When Pb4Te3S (space group #221) is calculated with SevenNet-l3i5 (machine-learned potential), the unit cell volume is 269.3 Å³, the number of formula units Z is 1 and the volume per atom is 33.67 Å³.
We ran PBE+U on Cs4FeGe2O7 (space group P-1) and found that its unit cell volume (14 atoms) is 328.6 Å³.
When LaScAs2O8 (space group #119) is calculated with PBEsol, the unit cell volume (24 atoms) is 322.9 Å³.
When MgCdHg2Se4 (space group #156) is calculated with PET-OMAD-S+D3(BJ) (machine-learned potential), the unit cell volume is 216.5 Å³ and the number of atoms in the cell is 8.
We ran r2SCAN+rVV10 on Cu2PF (space group #12) and found that its unit cell volume (144 atoms) is 1868 Å³ and its volume per atom is 12.97 Å³.
We ran r2SCAN on Hf2Nb2CN3 (space group #164) and found that its unit cell volume (Z = 1) is 90.62 Å³ and its volume per atom is 11.33 Å³.
We ran HSE06 on Mg2Ru3In (space group #65) and found that its unit cell volume is 185.5 Å³, its number of atoms in the cell is 12 and its volume per atom is 15.45 Å³.
When Sn3As2S6 (space group #147) is calculated with HSE06, the unit cell volume is 284.0 Å³ and the number of formula units Z is 1.
We ran HSE06 on Cu3Hg2In3Te8 (space group #81) and found that its unit cell volume is 507.5 Å³, its number of atoms in the cell is 16 and its volume per atom is 31.72 Å³.
When Sn2Pb3HgSe6 (space group #12) is calculated with PBEsol, the unit cell volume (24 atoms) is 643.6 Å³.
When Ti3NbPt2 (space group #123) is calculated with GAM, the unit cell volume is 98.56 Å³ and the number of formula units Z is 1.
When zinc-blende aluminum phosphide is calculated with B3LYP, the unit cell volume is 168.0 Å³ and the number of formula units Z is 4.
When CsNa2H2F (space group #71) is calculated with HSE06, the unit cell volume is 227.1 Å³ and the number of formula units Z is 2.
We ran r2SCAN+U on Cs3MoO4 (space group #62) and found that its unit cell volume is 788.2 Å³ and its number of formula units Z is 4.
When Ba4CaTiNb2O12 (space group Cm) is calculated with r2SCAN, the unit cell volume (40 atoms) is 570.4 Å³ and the volume per atom is 14.26 Å³.
When SnZn7S7Se (space group P3m1) is calculated with optB88-vdW, the unit cell volume (16 atoms) is 353.6 Å³.
We ran HSE06 on Sr3CaO4 (space group Pm-3m) and found that its unit cell volume is 130.9 Å³ and its number of formula units Z is 1.
When W3Si4 (space group #139) is calculated with PET-OMat-S (machine-learned potential), the unit cell volume (Z = 2) is 196.1 Å³.
When Hg5S3Te2 (space group #119) is calculated with PBE, the unit cell volume is 614.2 Å³, the number of formula units Z is 2 and the volume per atom is 30.71 Å³.
When Cs2Cd2OSe2 (space group P-1) is calculated with HSE06, the unit cell volume is 211.1 Å³ and the number of atoms in the cell is 7.
When CaLa2ScSe4 (space group #10) is calculated with r2SCAN+rVV10, the unit cell volume (8 atoms) is 202.2 Å³.
We ran r2SCAN on Ce3Ni2Ga2 (space group #57) and found that its unit cell volume is 584.6 Å³ and its number of formula units Z is 4.
When Cs2S2O5 (space group #11) is calculated with r2SCAN+rVV10, the unit cell volume (Z = 2) is 352.8 Å³.
When CdZnSeTe (space group #160) is calculated with PET-OMAD-S (machine-learned potential), the unit cell volume (hexagonal axes, 12 atoms) is 269.6 Å³.